Calculated properties

vdW-DF3-opt2 gives AlB2-type MnB2 (P6/mmm) a cell volume (Z = 1) of 22.68 Å³. r2SCAN+rVV10 predicts that SrBr2 (Pnma) has a cell volume (12 atoms) of 446.5 Å³. r2SCAN+rVV10 gives NiO8ICl (R3) a cell volume (hexagonal axes) of 450.6 Å³ and a number of atoms in the cell of 33. r2SCAN predicts that Zr3Ba8Sb4O24 (Pm-3m) has a cell volume (39 atoms) of 571.0 Å³ and a volume per atom of 14.64 Å³. PBEsol predicts that MoB (P-6m2) has a cell volume (Z = 1) of 22.28 Å³. HSE06+D3(BJ) predicts that ordered SnS1.5Se0.5 (P-3m1) has a cell volume (12 atoms) of 270.1 Å³. MACE-MPA-0 (machine-learned potential) gives Al5NiAgBa (C2/m) a cell volume of 629.3 Å³, a number of atoms in the cell of 32 and a volume per atom of 19.66 Å³. r2SCAN gives SrMg3Pd (Pm-3m) a cell volume of 133.2 Å³ and a number of atoms in the cell of 5. AM05 predicts that Zn2InBaGe (Imm2) has a cell volume of 228.0 Å³ and a number of formula units Z of 2. r2SCAN+rVV10 predicts that BPS4 (P222) has a cell volume of 254.9 Å³, a number of atoms in the cell of 12 and a volume per atom of 21.24 Å³. r2SCAN+rVV10 gives PtRuW2 (Pmmm) a cell volume (4 atoms) of 59.40 Å³. revTPSS predicts that antiperovskite Mn3PtN (Pm-3m) (remark: not the ground state) has a cell volume (Z = 1) of 59.32 Å³ and a volume per atom of 11.86 Å³. PBEsol gives CuCr3 (P63/mmc) a cell volume of 90.81 Å³ and a number of formula units Z of 2. MS2 predicts that Au3MnB2C2 (P-6m2) has a cell volume (Z = 1) of 98.50 Å³ and a volume per atom of 12.31 Å³. HSE06 predicts that orthorhombic Ni2BaP4 has a cell volume (Z = 2) of 243.8 Å³ and a volume per atom of 17.41 Å³. r2SCAN gives ordered Ge0.25Si0.75 (P-4m2) a cell volume (4 atoms) of 82.73 Å³ and a volume per atom of 20.68 Å³. BEEF-vdW predicts that In2AgNi (P-3m1) has a cell volume (4 atoms) of 86.02 Å³ and a volume per atom of 21.51 Å³. r2SCAN predicts that HfTi3O (Pm-3m) has a cell volume of 75.28 Å³ and a number of formula units Z of 1. r2SCAN predicts that Os2ThSi2 (I4/mmm) has a cell volume of 174.2 Å³ and a number of atoms in the cell of 10. PBEsol predicts that Ga4Al2P3As3 (Pm) has a cell volume of 257.2 Å³ and a number of atoms in the cell of 12. HSE06 predicts that Cd6BeSeTe6 (R3m) has a cell volume (hexagonal axes) of 1375 Å³, a number of formula units Z of 3 and a volume per atom of 32.75 Å³. PBEsol predicts that Tl6SI4 (P4/mnc) has a cell volume of 783.9 Å³ and a number of atoms in the cell of 22. r2SCAN gives Cd2CaAs2 (P-3m1) a cell volume of 121.0 Å³ and a number of formula units Z of 1. PBEsol gives KCN (R3m) a cell volume (hexagonal axes, Z = 3) of 168.2 Å³ and a volume per atom of 18.69 Å³. PBEsol gives SnScO (P4/nmm) a cell volume (6 atoms) of 102.4 Å³ and a volume per atom of 17.06 Å³. r2SCAN+rVV10 predicts that ZrPS4Cl (P-1) has a cell volume (14 atoms) of 335.9 Å³. r2SCAN gives CaNiZnGe2 (I-4m2) a cell volume (10 atoms) of 173.3 Å³. PBE gives Ir3Ru5Y4B8 (C2) a cell volume (40 atoms) of 580.8 Å³. r2SCAN predicts that Sc3Ge2N4 (P-3m1) has a cell volume (9 atoms) of 119.2 Å³ and a volume per atom of 13.24 Å³. HSE06 predicts that Fe2Sr3TeO9 (P-3c1) has a cell volume of 369.9 Å³ and a number of atoms in the cell of 30. PBEsol predicts that K4Pd2S5O (Cm) has a cell volume of 509.2 Å³ and a number of atoms in the cell of 24. GFN1-xTB (tight binding) predicts that Al3InP2As2 (Pmm2) has a cell volume of 181.2 Å³ and a number of atoms in the cell of 8.